DFT results

| crystal | space group | case | functional | remark | result |
|---|---|---|---|---|---|
| Pt7Cd | Fm-3m, cubic | (211)-oriented surface | r2SCAN | - | surface formation energy 1.75 J m-2 |
| InSnVBr6 | P312, trigonal | substitutional Cl on the Br site, 1 in 18 | r2SCAN | - | cell spin magnetic moment 6 μB; maximum site-projected spin moment 2.305 μB |
| BaBe2CdH8 | P-3m1, trigonal | - | r2SCAN | - | conduction-band density-of-states effective mass 3.2 m_e; effective density of states at the conduction band edge at 300 K 1.5e+20 cm⁻³; energy separation to the next conduction band 0.67 eV; effective mass of a hole (m*h) 2.2 m_e; DOS effective mass m*_DOS (holes) 8.7 m_e; effective density of states in the valence band at 300 K 6.4e+20 cm⁻³ |
| delta-AuSn | P63/mmc | dilute Zn solute | r2SCAN | it replaces Sn | enthalpy of solution at saturation 0.21 eV; ΔV on adding the solute -10.4 Å³ per solute atom |
| Ag2MgGeO4 | Pc, monoclinic | - | r2SCAN+rVV10 | - | net magnetic moment μ 0.00 μB/atom |
| AgCuSb2Se4 | C2, monoclinic | - | r2SCAN+rVV10 | - | elastic stiffness C46 1.7 GPa |
| FeInF6 | P-31c, trigonal | - | r2SCAN+U | - | calculated band gap Eg 4.08 eV |
| Pt2TaGa | P4/mmm | - | r2SCAN | - | average interband dielectric loss factor ε″ over the 800–2500 nm band 34 |